Computed values

Au2PSe (R-3m)
functional: PET-OMAD-S (machine-learned potential)
unit cell volume (hexagonal axes, 12 atoms): 218.2 Å³
volume per atom: 18.19 Å³

C54 titanium disilicide (Fddd)
functional: PET-MAD-S 1.6 (machine-learned potential)
unit-cell volume: 332.5 Å³
number of formula units Z: 8
volume per atom: 13.85 Å³

La3Ni (Pnma)
functional: revPBE+D3
volume of the unit cell (Z = 4): 448.3 Å³

Rb2PtC2 (P-3m1)
functional: HSE06
volume of the unit cell (5 atoms): 133.6 Å³

tetradymite-type Sb2Te2Se
functional: vdW-DF-cx
unit cell volume (hexagonal axes): 451.1 Å³
number of formula units Z: 3

Ta4W (I4/m)
functional: r2SCAN
cell volume (10 atoms): 175.9 Å³

Ta2VN5 (P6_3/mmc)
functional: r2SCAN
conventional cell volume (Z = 2): 171.4 Å³
volume per atom: 10.71 Å³

HfTi2MoN4 (P3m1)
functional: PBE
conventional cell volume (8 atoms): 82.16 Å³

La2Ir2I (P-6m2)
functional: r2SCAN
unit cell volume: 145.2 Å³
number of formula units Z: 1
volume per atom: 29.03 Å³

CsGdHgSe3 (Cmcm)
functional: AM05
cell volume: 764.4 Å³
number of formula units Z: 4

LaYPt2 (Amm2)
functional: PBEsol
volume of the unit cell: 183.2 Å³
number of atoms in the cell: 8

Pd6HgTe2 (I4mm)
functional: r2SCAN
conventional cell volume: 342.5 Å³
number of atoms in the cell: 18
volume per atom: 19.03 Å³